DFT results

PET-OMat-S (machine-learned potential) run on tetragonal InTe (I4/mcm) finished: unit cell volume (16 atoms) = 540.6 Å³, volume per atom = 33.79 Å³
DFT-PBEsol run on Au2ScInS4 (P2221) finished: unit cell volume (Z = 2) = 365.2 Å³
DFT-PBEsol run on C2Si5Sn (#111) finished: unit cell volume = 124.9 Å³, number of formula units Z = 1
DFT-r2SCAN run on beryllium molybdate (#82) finished: unit cell volume = 229.2 Å³, number of atoms in the cell = 12
DFT-HSE06 run on YZr2Ni9 (R-3m) finished: unit cell volume (hexagonal axes, Z = 3) = 481.9 Å³, volume per atom = 13.39 Å³
DFT-r2SCAN run on cadmium monosulfide (#136) finished: unit cell volume = 213.3 Å³, number of atoms in the cell = 8
DFT-PBEsol run on Ru3Ni2Co2 (R-3m) finished: unit cell volume (hexagonal axes) = 250.3 Å³, number of atoms in the cell = 21, volume per atom = 11.92 Å³
MACE-MPA-0 (machine-learned potential) run on CdO3Zn2 (#156) finished: unit cell volume (Z = 2) = 165.9 Å³
DFT (LDA) run on Mo3Ge (P63/mmc) finished: unit cell volume (Z = 2) = 117.3 Å³, volume per atom = 14.66 Å³
SCAN run on scandium orthoniobate (#141) finished: unit cell volume (Z = 4) = 310.8 Å³
PET-OMat-S (machine-learned potential) run on BeMgP4Pb2 (#82) finished: unit cell volume = 383.1 Å³, number of atoms in the cell = 16
AM05 run on AlInN2 (#156) finished: unit cell volume = 104.9 Å³, number of formula units Z = 2, volume per atom = 13.11 Å³
r²SCAN+rVV10 run on Bi4Se7Sn (#164) finished: unit cell volume = 343.7 Å³, number of formula units Z = 1
DFT-r2SCAN run on Al2As3Ga (#8) finished: unit cell volume = 274.0 Å³, number of atoms in the cell = 12, volume per atom = 22.84 Å³
DFT-r2SCAN run on LiMgGaH6 (P-1) finished: unit cell volume = 189.0 Å³, number of formula units Z = 2, volume per atom = 10.50 Å³
DFT-PBEsol run on Mg3O8Sb2 (#64) finished: unit cell volume = 623.3 Å³, number of formula units Z = 4
DFT-PBEsol run on YScCS (P63mc) finished: unit cell volume = 133.7 Å³, number of atoms in the cell = 8
optB88-vdW run on MnIrCoGe (F-43m) finished: unit cell volume (16 atoms) = 211.3 Å³
DFT-r2SCAN run on Ni3Sc (#221) finished: unit cell volume (4 atoms) = 49.56 Å³
DFT-r2SCAN run on Ba24Hf5WO36 (P-3) finished: unit cell volume = 1202 Å³, number of atoms in the cell = 66
DFT-PBE run on Ba6SrV10 (#166) finished: unit cell volume (hexagonal axes) = 1553 Å³, number of formula units Z = 3
DFT-r2SCAN run on La2IrO6 (P21/c) finished: unit cell volume (18 atoms) = 263.7 Å³, volume per atom = 14.65 Å³
DFT-r2SCAN run on alpha-Cd3P2 (P42/nmc) finished: unit cell volume = 953.2 Å³, number of atoms in the cell = 40, volume per atom = 23.83 Å³
DFT-PBEsol run on Mo2PSi (#187) finished: unit cell volume = 57.31 Å³, number of atoms in the cell = 4